* In$_2$PdY$_3$ [#164]: PET-OMAD-S (machine-learned potential) (remark: without LO-TO splitting) maximum zone-center phonon frequency (no LO-TO splitting) 172 cm^-1
* AgCoSc$_2$C [#123]: r2SCAN meta-GGA Sc 3d contribution to N(E$_F$) in states per eV per Sc atom 0.39, Co 3d contribution to N(E$_F$) in states per eV per Co atom 0.42, Ag 4d contribution to N(E$_F$) in states per eV per Ag atom 0.036, C 2p contribution to N(E$_F$) in states per eV per C atom 0.091
* In3GaSeS3 [Pm]: r²SCAN+rVV10 compression modulus 34 GPa
* erbium disilicide (ErSi$_2$) [#191]: r2SCAN meta-GGA hyperbolic bandwidth 0.00 eV, mean interband ε″ (800–2500 nm) 32
* Sc6Ge2SiSe3 [C2/m]: r2SCAN meta-GGA Drude plasma frequency 2.45 eV, r.m.s. Fermi speed 5.54 ×10⁵ m/s, interconnect figure of merit ρλ 47.1 ×10⁻¹⁶ Ω m², minimum plasma energy ħω_p 2.22 eV, maximum plasma frequency 2.60 eV, ρ × λ (best axis) 41.8 ×10⁻¹⁶ Ω m²
* Cs$_3$HClF [#11]: HSE06 hybrid DFT theoretical bandgap 4.27 eV
* BeNiNb$_4$Ta$_4$Si$_2$ [#125]: r2SCAN meta-GGA mean E$_{vac}$ for a set of vacancies 3.43 eV
* wolframite-type indium vanadate: r2SCAN meta-GGA static ε$_r$ 29.7
* Mo$_2$Nb$_5$Ta$_5$ [#12]: r2SCAN meta-GGA mean atomic volume 17.6 A^3/atom
* CrNaGe$_2$Cl$_8$ [#2]: r²SCAN+U+rVV10 shortest Ge–Cl bond length 2.29 Å, shortest Cr–Cl bond length 2.33 Å, shortest Na–Cl bond length 2.69 Å
* As1 Br5 Fr2 [I4mm, tetragonal]: r²SCAN+rVV10 enthalpy of formation -1.27 eV/atom
* LiCu3Ru2O6 [C2/m]: r2SCAN meta-GGA E above hull 15 meV atom⁻¹, cohesive energy 4.63 eV/atom, calculated density 6.20 g/cm3